Ba6Y2W3O18 [No. 166] was studied in r2SCAN shifted to the HSE06 gap, where its direct absorption onset at α = 1 μm⁻¹ equals 4.40 eV, its calculated onset–gap separation (E_onset − E_gap) equals 0.29 eV, its direct absorption onset at α = 10 μm⁻¹ equals 4.81 eV, its direct-transition absorption coefficient α(589 nm) equals 0.00 per μm and its maximum theoretical PV efficiency for a 0.5-micrometer-thick absorber (direct absorption only) equals 0.0 %.